Calculated properties

With r²SCAN, we obtain for Si2BAsO8 (P-4) a total spin moment of 0.00 μB per formula unit.

With AM05, we obtain for MnCo2Ge (manganese cobalt germanide) (Fm-3m) a total spin moment of 5.00 μB per formula unit.

With vdW-DF3-opt2, we obtain for the Y-Pb compound Y5Pb3 (P6_3/mcm) a total spin moment of 0.00 μB per formula unit.

Calculations on Rb2BaHg2F4 (rubidium barium mercury fluoride) (Cmmm) with r²SCAN+rVV10 yield a total spin moment of 0.00 μB per formula unit.

With r²SCAN, we obtain for SnGe3Si4 (I-42m) a total spin moment of 0.00 μB per formula unit.

Calculations on CrBiO3 (chromium bismuth oxide) (Pm-3m) with vdW-DF yield a total spin moment of 0.00 μB per formula unit.

Calculations on CsZnGaS3 (C2221) with r²SCAN yield a total spin moment of 0.00 μB per formula unit.

Calculations on AlB2-type UB2 with r²SCAN yield a total spin moment of 1.20 μB per formula unit.